DFT results

Ge2Te3 (P-31m) was studied in r2SCAN meta-GGA, where its volume of the conventional unit cell equals 308.3 Å³, its number of atoms in the cell equals 10 and its volume per atom equals 30.83 Å³.
Within GFN1-xTB (tight binding), SnGeSi4 (P3m1) is found to have a volume of the unit cell (12 atoms) of 285.7 Å³.
Within DFT-LDA, AuInSn (F-43m) is found to have a unit-cell volume of 278.3 Å³ and a number of formula units Z of 4.
Within HSEsol, PbGe4S2Se3 (R3m) is found to have a volume of the conventional unit cell (hexagonal axes, 30 atoms) of 669.6 Å³.
Within r2SCAN+rVV10, beta-Ca(BH4)2 (P4_2/m) is found to have a unit cell volume of 189.9 Å³ and a number of formula units Z of 2.
Within r2SCAN meta-GGA, ordered Hf0.5Ti0.5MoO4 (P2/m) is found to have a cell volume of 137.6 Å³ and a number of atoms in the cell of 12.
MnRh2In4 (P4/mmm) was studied in r2SCAN+rVV10, where its volume of the unit cell (Z = 1) equals 129.6 Å³.
Cs2SnCl6 (P-3m1) was studied in r2SCAN+SOC, where its conventional cell volume equals 283.3 Å³ and its number of atoms in the cell equals 9.
Within BEEF-vdW, ErBiW2O9 (Pnma) is found to have a volume of the unit cell (Z = 4) of 738.9 Å³ and a volume per atom of 14.21 Å³.
SnSiGe2 (R-3m) was studied in DFT (PBE), where its volume of the conventional unit cell (hexagonal axes, 24 atoms) equals 620.7 Å³ and its volume per atom equals 25.86 Å³.
BaPt3As (Cmcm) was studied in r2SCAN meta-GGA, where its volume of the conventional unit cell (20 atoms) equals 407.8 Å³.
Mg2Cd3SeTe4 (R3m) was studied in r2SCAN meta-GGA, where its cell volume (hexagonal axes) equals 997.4 Å³ and its number of formula units Z equals 3.